Simulation summary

formula  symmetry  case  theory  remark  result
lutetium tungsten nitride Lu₅W₂N₅  I4/mmm  -  r2SCAN meta-GGA  -  magnetic moment per atom 0.00 Bohr magnetons per atom
Nb-Rh-Sn compound Nb₆RhSn  Pm3̄  -  r2SCAN meta-GGA  -  shear modulus μ 73.0 GPa; Young's modulus E 194 GPa; Poisson coefficient 0.33; crystallographic density Dx 9.08 g/cm³; B 187 GPa; A^U 0.24
Sr₁₀Sb₄O₃  I4/mmm  -  Eliashberg theory (on r2SCAN's linear response, with PBEsol's spin-orbit correction)  -  r2SCAN electronic specific heat coefficient γ, including any spin-orbit correction 18.28 mJ/(mol K²); anisotropic Eliashberg Tc (r2SCAN, with any spin-orbit correction) 0.0 K; electron-phonon mass enhancement parameter λ at the r2SCAN level, after any spin-orbit coupling correction 0.31; r2SCAN-based isotropic Migdal–Eliashberg critical temperature corrected for spin-orbit interaction where applicable 0.0 K; twice the first moment of the Eliashberg function α²F(ω) 73.4 meV²; ω_log (r2SCAN, with any SOC correction) 10.6 meV
Ta-Mo-Co compound TaMoCo₂  Cmmm  -  DFT (PBEsol)  without LO-TO splitting  top zone-centre optical mode 263 cm-1
Sc-Cu-Ag compound Sc₄Cu₃Ag  P4/mmm  -  r2SCAN meta-GGA  -  R at λ = 450 nm 31 %; R at λ = 550 nm 37 %; R at λ = 633 nm 49 %; R at λ = 650 nm 51 %
yttrium germanide YGe₂  P6/mmm  -  DFT (PBEsol)  -  lowest optical-branch frequency at the BZ center (negative for an imaginary mode) 48.94 cm-1
cesium neodymium oxide CsNdO₂  R3̄m  under 8 GPa pressure  r2SCAN meta-GGA  -  magnetic moment per atom 0.75 Bohr magnetons per atom
C (carbon)  Fd3̄m  substitutional Sn atom  HSE06 hybrid DFT  -  trap level Et − Ev (+/0) 0.24 eV; trap depth Ec − Et (+/0) 5.07 eV